{"compound": "NaCl-type hafnium carbide", "method": "r2SCAN", "ħω_p (intraband, unscreened) [eV]": 3.68, "lowest plasmon energy [eV]": 16.40, "absorptance averaged over the solar spectrum in the opaque limit [%]": 52, "visible light transmittance of a 10 nm film [%]": 33, "average interband ε₂ between 800 and 2500 nm": 24}
{"compound": "tetragonal AuCu6Ni", "space_group": "P4/mmm", "method": "r2SCAN", "ħω_p (intraband, unscreened) [eV]": 6.14, "minimum unscreened plasma energy over polarizations [eV]": 6.07, "LSPR quality factor −ε′/ε″ (λ = 633 nm)": 0.83, "absorptance averaged over the solar spectrum in the opaque limit [%]": 27, "visible light transmittance of a 10 nm film [%]": 29, "width of the hyperbolic frequency range [eV]": 0.00}
{"compound": "Sc5IrIn4", "space_group": "P4/mmm", "method": "r2SCAN", "E_f [eV per atom]": -0.7}
{"compound": "iridium(111) deposited on rhenium(0001)", "method": "r2SCAN+rVV10", "W_sep [J/m²]": 7.01, "smallest cross-interface atomic separation [Å]": 2.67, "work function difference (Ir minus Re) [eV]": 0.496}
{"compound": "K2SrThS4", "space_group": "P2/m", "method": "r2SCAN + SOC", "valence-band spin-splitting energy [meV]": 0.00, "k-linear spin-splitting coefficient of the valence band [eV Å]": 0.00, "magnitude of the conduction-band spin splitting [meV]": 0.00, "coefficient α of the linear-in-k spin splitting in the conduction band [eV Å]": 0.00}
{"compound": "Y2ZnGa3", "space_group": "P3m1", "method": "r2SCAN", "average interband ε₂ between 800 and 2500 nm": 27}
{"compound": "LaRhIrO6", "space_group": "P-31c", "system": "at 300 K", "method": "r2SCAN", "third- to second-order force ratio F_3/F_2 in percent at classical thermal displacements": 16, "100 × τ_4ph⁻¹/τ_total⁻¹ for heat-carrying modes": 6, "percentage contribution of tunneling to thermal conductivity": 5}
{"compound": "orthorhombic-I ZrO2", "space_group": "Pbca", "system": "C on O's site, site 8c at 0.0 0.02 0.74", "method": "r2SCAN with HSE06 band edges", "ZPL (e⁻ capture at q = +4) [eV]": 2.72, "relaxation energy E_rel (electron capture, initial charge +4) [eV]": 1.21, "avg. phonon energy (e⁻ capture at q = +4) [meV]": 81, "lower limit of the Huang-Rhys parameter for electron capture at q = +4": 15.0, "classical barrier for nonradiative electron capture in the +4 charge state [eV]": 0.48, "free-to-bound emission peak (radiative electron capture, initial q = +4) [eV]": 1.52}
{"compound": "cubic OsInBa2O6", "space_group": "Fm-3m", "system": "189Os nuclear gamma resonance (NGR) spectrum", "method": "r2SCAN", "Os isomer shift relative to a ¹⁸⁹Ir source [mm/s]": 0.09}
{"compound": "trigonal Ga5Y3SiO14", "space_group": "P3", "method": "r2SCAN", "hole eff. mass (ab plane) [m_0]": 11, "m_h* (∥ c) [m_0]": 3.9}
{"compound": "orthorhombic NiLiGeO4", "space_group": "Imma", "method": "r2SCAN+U", "magnetic moment at the Ni site [Bohr magnetons]": 0.99}
{"compound": "monoclinic Al3Ti2", "space_group": "C2/m", "method": "r2SCAN", "E_f [eV per atom]": -0.4}
{"compound": "Dy2O3", "space_group": "Ia-3", "system": "interstitial Al", "method": "HSE06", "ZPL energy for hole capture by the +2 charge state [eV]": 4.22, "structural relaxation energy after a defect of charge +2 captures a hole [eV]": 1.05, "mean phonon energy of the q → q + 1 hole-capture transition with q = +2 [meV]": 49, "lower bound on the Huang–Rhys factor S for hole capture in charge state +2": 21.4, "classical activation energy for non-radiative capture of a hole by the defect with charge +2 [eV]": 2.39, "photoluminescence peak energy for radiative recombination of a valence-band hole with the defect in charge state +2 [eV]": 3.17}
{"compound": "Nb3S5", "space_group": "P1", "method": "r2SCAN + SOC", "remark": "The undoped crystal's own electrons and holes change the coefficient by 10 μV/K or more up to 10²⁰ per cm³ at 300 K, up to 10²⁰ at 600 K and up to 10²⁰ at 900 K, and the second set's often at heavier doping and lower temperature too. Those values hang on the overlap, and on giving electrons and holes the same relaxation time. r2SCAN can close a real gap. HSE06 gives these bands no gap", "ratio of electrical conductivity to relaxation time at 300 K without doping [×10¹⁸ per Ω m s]": 5.1, "ratio of electrical conductivity to relaxation time at 600 K without doping [×10¹⁸ per Ω m s]": 8.8, "ratio of electrical conductivity to relaxation time at 900 K without doping [×10¹⁸ per Ω m s]": 12}
{"compound": "trigonal ZnHgBe2S4", "space_group": "P3m1", "method": "B3PW91", "calculated band gap [eV]": 2.4}
{"compound": "germanium", "system": "defect pair of substitutional carbon and interstitial fluorine", "method": "HSE06", "metastable (+1/0) level relative to the valence band maximum [eV]": 0.73, "metastable (+1/0) level's depth below the conduction band minimum [eV]": 0.02}
{"compound": "rhombohedral ErTlTe2", "space_group": "R-3m", "method": "r2SCAN+rVV10 shifted to the HSE06 gap", "refractive index n (λ → ∞)": 2.97, "electronic part of the relative permittivity (ε_el)": 8.82, "index of refraction at 589 nm": 3.38, "long-wavelength Δn": 0.088, "birefringence (λ = 589 nm)": 0.092, "energy at which direct absorption first reaches 1 per micrometre [eV]": 2.55}
{"compound": "AlCrUO6", "space_group": "P-31c", "method": "r2SCAN+U", "effective valence band density of states (300 K) [per cm³]": 5.8e+20, "spacing between the uppermost valence band and the next one of like spin [eV]": 0.00, "absolute energy difference between the majority- and minority-spin VBMs [eV]": 0.79}
{"compound": "monoclinic RbLuS2O8", "space_group": "P2/c", "method": "r2SCAN", "energy offset between the first and second valence bands [eV]": 0.00}
{"compound": "hexagonal molybdenum mononitride", "space_group": "P63/mmc", "system": "neutral nitrogen monovacancy, N-rich", "method": "r2SCAN", "unrelaxed defect formation energy [eV]": 1.46, "change in total magnetization [Bohr magnetons]": 0.0}
{"compound": "RhAu2Ga8", "space_group": "C2/m", "method": "r2SCAN", "real part of the dielectric function at 633 nm": -19, "dielectric loss factor ε″ at 633 nm wavelength": 27}
{"compound": "orthorhombic TlCdSb(101) slab", "space_group": "Pnma", "system": "terminated by 2 Tl over Sb", "method": "r2SCAN+rVV10", "surface energy [J/m²]": 0.5}
{"compound": "monoclinic TiHf2S4", "space_group": "C2/m", "method": "r2SCAN", "N(E_F) with SOC [per eV per atom]": 0.35, "cohesive energy including spin-orbit coupling [eV per atom]": 5.73}
{"compound": "titanium trialuminide (001) deposited on AlGaAs2(100) [zincblende (110)]", "method": "r2SCAN+rVV10", "remark": "this method failed a lab check: work of separation", "W_sep [J/m²]": 2.04}